With r²SCAN, we obtain for Ag14InAl (Amm2) a distance to the convex hull of 27 meV atom⁻¹, a cohesive energy of the solid of 2.89 eV atom⁻¹, a DOS at the Fermi level of 0.27 per eV per atom, a γ_bare of 10.4 mJ/(mol K²) and a density of 9.83 g/cm3.
Calculations on ScAg2Zn9 (R-3m) with r²SCAN yield a distance to the convex hull of 25 meV atom⁻¹, a cohesive energy of the solid of 2.07 eV atom⁻¹, a DOS at the Fermi level of 0.22 per eV per atom, a γ_bare of 6.1 mJ/(mol K²) and a density of 7.69 g/cm3.
Calculations on La2Ni15Al2 (R-3m) with r²SCAN yield a distance to the convex hull of 79 meV atom⁻¹, a cohesive energy of the solid of 4.71 eV atom⁻¹, a DOS at the Fermi level of 0.85 per eV per atom, a γ_bare of 38.2 mJ/(mol K²) and a density of 8.11 g/cm3.
With r²SCAN, we obtain for CuZnSb (F-43m) a distance to the convex hull of 61 meV atom⁻¹, a cohesive energy of the solid of 2.67 eV atom⁻¹, a DOS at the Fermi level of 0.25 per eV per atom, a γ_bare of 1.80 mJ/(mol K²), a density of 7.51 g/cm3 and a heat of formation with spin-orbit effects included of -0.029 eV atom⁻¹.
With r²SCAN, we obtain for MgPd5Au6 (Cmmm) a distance to the convex hull of 3 meV atom⁻¹, a cohesive energy of the solid of 3.82 eV atom⁻¹, a DOS at the Fermi level of 0.36 per eV per atom, a γ_bare of 10.2 mJ/(mol K²), a density of 14.81 g/cm3 and a heat of formation with spin-orbit effects included of -0.265 eV atom⁻¹.
Calculations on Ca3Cu2Zn7 (R-3m) with r²SCAN yield a distance to the convex hull of 31 meV atom⁻¹, a cohesive energy of the solid of 2.28 eV atom⁻¹, a DOS at the Fermi level of 0.47 per eV per atom, a γ_bare of 13.3 mJ/(mol K²) and a density of 5.49 g/cm3.
Calculations on GeBSe4 (I41/a) with r2SCAN+rVV10 yield a distance to the convex hull of 77 meV atom⁻¹, a cohesive energy of the solid of 3.69 eV atom⁻¹, a DOS at the Fermi level of 0.39 per eV per atom, a γ_bare of 5.58 mJ/(mol K²) and a density of 4.90 g/cm3.
With r2SCAN+U, we obtain for Sr3CrNb2O9 (P-3m1) a distance to the convex hull of 14 meV atom⁻¹, a DOS at the Fermi level of 0.14 per eV per atom, a γ_bare of 5.1 mJ/(mol K²) and a density of 5.68 g/cm3.
With r²SCAN, we obtain for BaSr2Zn9 (R-3m) a distance to the convex hull of 72 meV atom⁻¹, a cohesive energy of the solid of 1.75 eV atom⁻¹, a DOS at the Fermi level of 0.44 per eV per atom, a γ_bare of 12.5 mJ/(mol K²) and a density of 5.95 g/cm3.
Calculations on Ti4AuAsO2 (P-6m2) with PBEsol+DMFT yield an electronic specific-heat coefficient γ of 11.136 mJ/(mol K²).
Calculations on Na6MnSe4 (P63mc) with r2SCAN+rVV10 yield an isochoric molar heat capacity at 50 K of 101 J/(mol K), an isochoric molar heat capacity at 100 K of 196 J/(mol K), an isochoric molar heat capacity at 200 K of 250 J/(mol K), an isochoric molar heat capacity at 298 K of 263 J/(mol K), an isochoric molar heat capacity at 600 K of 272 J/(mol K) and an isochoric molar heat capacity at 1000 K of 273 J/(mol K).
With r²SCAN, we obtain for Hf2GeSi (Amm2) a distance to the convex hull of 27 meV atom⁻¹, a cohesive energy of the solid of 6.07 eV atom⁻¹, a DOS at the Fermi level of 0.22 per eV per atom, a γ_bare of 2.04 mJ/(mol K²), a density of 10.9 g/cm3 and a heat of formation with spin-orbit effects included of -0.754 eV atom⁻¹.
With PBEsol+DMFT, we obtain for the (11-20) surface of RuO3 (P6322) (7.1 Å film) an electronic specific-heat coefficient γ of 8.984 mJ/(mol K²).
With PBEsol+DMFT, we obtain for the RhCo3(0001) surface (P63/mmc) (4.1 Å thick film) an electronic specific-heat coefficient γ of 83.64 mJ/(mol K²).
With r²SCAN, we obtain for LaPdGa5 (P4/mmm) a distance to the convex hull of 119 meV atom⁻¹, a cohesive energy of the solid of 3.69 eV atom⁻¹, a DOS at the Fermi level of 0.41 per eV per atom, a γ_bare of 6.79 mJ/(mol K²) and a density of 7.10 g/cm3.
Calculations on Fe2InB2 (Cmmm) with PBEsol+DMFT (remark: not the ground state) yield an electronic specific-heat coefficient γ of 27.785 mJ/(mol K²).
Calculations on B4AsP3 (P-43m) with PET-OMAD-S (machine-learned potential) yield a mean linear expansion coefficient α at 300 K of 3.093 ppm/°C, a Grüneisen constant γ at 300 K of 0.654, a Cp at 300 K of 125.76 J/(mol K) and a S(298.15 K) of 96.96 J/(mol K).
Calculations on Sc4AsSe3 (Cmmm) with r²SCAN yield a distance to the convex hull of 9 meV atom⁻¹, a cohesive energy of the solid of 5.11 eV atom⁻¹, a DOS at the Fermi level of 0.52 per eV per atom, a γ_bare of 9.76 mJ/(mol K²) and a density of 4.98 g/cm3.
Calculations on CsCl-type YRh with r2SCAN, harmonic, at constant volume yield a harmonic heat capacity CV at 298 K (r2SCAN) of 48.2 J/(mol K).
With r2SCAN+rVV10, we obtain for LaY3Se4 (P63/mmc) a distance to the convex hull of 8 meV atom⁻¹, a cohesive energy of the solid of 5.60 eV atom⁻¹, a DOS at the Fermi level of 0.49 per eV per atom, a γ_bare of 9.36 mJ/(mol K²) and a density of 6.05 g/cm3.
Calculations on MnFe6Co2 (C2/m) with r²SCAN yield a distance to the convex hull of 82 meV atom⁻¹, a cohesive energy of the solid of 4.57 eV atom⁻¹, a DOS at the Fermi level of 0.63 per eV per atom, a γ_bare of 13.41 mJ/(mol K²) and a density of 7.97 g/cm3.
Calculations on Ag3Ni3TeO8 (C2/m) with r2SCAN+U yield a distance to the convex hull of 24 meV atom⁻¹, a DOS at the Fermi level of 0.22 per eV per atom, a γ_bare of 7.8 mJ/(mol K²), a density of 6.43 g/cm3 and a heat of formation with spin-orbit effects included of -0.902 eV atom⁻¹.
With r²SCAN, we obtain for Ru2CrGe (Fm-3m) an isochoric molar heat capacity at 50 K of 13.6 J/(mol K), an isochoric molar heat capacity at 100 K of 50.4 J/(mol K), an isochoric molar heat capacity at 200 K of 82.4 J/(mol K), an isochoric molar heat capacity at 298 K of 91.2 J/(mol K), an isochoric molar heat capacity at 600 K of 97.6 J/(mol K) and an isochoric molar heat capacity at 1000 K of 98.8 J/(mol K).
With r²SCAN, we obtain for Ca4AgZn3 (R-3m) a distance to the convex hull of 33 meV atom⁻¹, a cohesive energy of the solid of 2.19 eV atom⁻¹, a DOS at the Fermi level of 0.53 per eV per atom, a γ_bare of 10.00 mJ/(mol K²) and a density of 3.93 g/cm3.
Calculations on Sr2LaCu9 (R-3m) with r²SCAN yield a distance to the convex hull of 79 meV atom⁻¹, a cohesive energy of the solid of 3.57 eV atom⁻¹, a DOS at the Fermi level of 0.54 per eV per atom, a γ_bare of 15.4 mJ/(mol K²) and a density of 7.12 g/cm3.
Calculations on amorphous NiPtBP alloy (atomic ratio Ni:Pt:B:P = 44:31:18:7) with r²SCAN (remark: a learned potential made the glass) yield a lattice vibrational entropy at 300 K of 3.70 k_B per atom and a zero-point energy of 41.7 meV atom⁻¹.
Calculations on Na2PuSnS4 (P2/m) with r²SCAN yield a distance to the convex hull of 47 meV atom⁻¹, a cohesive energy of the solid of 3.93 eV atom⁻¹, a DOS at the Fermi level of 0.29 per eV per atom, a γ_bare of 5.60 mJ/(mol K²), a density of 4.82 g/cm3 and a heat of formation with spin-orbit effects included of -1.360 eV atom⁻¹.
Calculations on MgCo2In5 (P42/m) with r²SCAN yield a distance to the convex hull of 0.0 meV atom⁻¹, a cohesive energy of the solid of 2.95 eV atom⁻¹, a DOS at the Fermi level of 0.12 per eV per atom, a γ_bare of 2.24 mJ/(mol K²) and a density of 7.39 g/cm3.
Calculations on Dy3SnC (Pm-3m) with r²SCAN (remark: 4f levels left out) yield a distance to the convex hull of 0.0 meV atom⁻¹, a DOS at the Fermi level of 0.40 per eV per atom, a γ_bare of 4.70 mJ/(mol K²), a density of 8.89 g/cm3 and a heat of formation with spin-orbit effects included of -0.778 eV atom⁻¹.
With r²SCAN, we obtain for Y2Pt3Al (P63/mmc) a distance to the convex hull of 49 meV atom⁻¹, a cohesive energy of the solid of 6.07 eV atom⁻¹, a DOS at the Fermi level of 0.45 per eV per atom, a γ_bare of 6.42 mJ/(mol K²), a density of 11.85 g/cm3 and a heat of formation with spin-orbit effects included of -1.240 eV atom⁻¹.
Calculations on LiMnVF6 (P321) with r2SCAN+U yield an isochoric molar heat capacity at 50 K of 26.1 J/(mol K), an isochoric molar heat capacity at 100 K of 82.8 J/(mol K), an isochoric molar heat capacity at 200 K of 156.6 J/(mol K), an isochoric molar heat capacity at 298 K of 188.1 J/(mol K), an isochoric molar heat capacity at 600 K of 214.2 J/(mol K) and an isochoric molar heat capacity at 1000 K of 220.5 J/(mol K).
Calculations on the V2Ni3(001) surface (Cmcm) (8.2 Å thick film) with PBEsol+DMFT yield an electronic specific-heat coefficient γ of 35.695 mJ/(mol K²).